DFT results

[MS0] intermetallic TiIrRhGa (F-43m, no. 216): density of states N(E) averaged over approximately EF ± 0.2 eV = 0.953 states/eV per atom, average vF = 2.286 10⁵ m/s
[GGA-PBEsol] intermetallic TiTaW (P3m1, no. 156), (11-20) facet, 9.0-Å-thick slab: surface energy σ = 2.61 J/m^2
[r²SCAN] YRuH5 (Immm): conduction-band effective mass = 0.46 m_e
[r²SCAN] Pt7Ni (Fm-3m): frequency of the lowest Γ-point optical mode (negative values denote imaginary frequencies) = 76.69 cm-1
[GGA-PBEsol] Ni5FeCo4 (P4/mmm): calculated electronic band gap = 0.00 eV
[GGA-PBEsol] W2MoGeC4 (P3m1, no. 156), -0.5% biaxial strain parallel to (11-20): frequency of the lowest Γ-point optical mode (negative values denote imaginary frequencies) = 44.88 cm-1
[HSE] intermetallic ZrNb2Mo2 (Cmcm, no. 63), (001) facet, 9.3-Å-thick slab: calculated electronic band gap = 0.00 eV
[HSE] wurtzite AlN (P63mc), C on N's site next to a vacancy of Al (remark: C_N–v_Al(-4) may not be converged; C_N–v_Al can rearrange into a lower defect): M_tot (q = -4) = 0 Bohr magnetons
[HSE] intermetallic V4CrMn (P4/mmm, no. 123): density of states N(E) averaged over approximately EF ± 0.4 eV = 0.647 states/eV per atom
[r²SCAN] TiGe2 on ZnSe(001): interfacial energy = 0.61 J/m^2
[r²SCAN] intermetallic Y3Rh2Sn4 (C2/m, no. 12): Sn 5p electron count per atom (filled states) = 2.8, centroid of the occupied Sn 5p PDOS (EF = 0) = -2.82 eV
[r²SCAN+rVV10 with HSE06 band edges] vertical PtTe2/HfSe2 heterostructure of monolayers (remark: unreliable, as it has next to no gap): CBM of the top layer relative to the bottom layer = 0.701 eV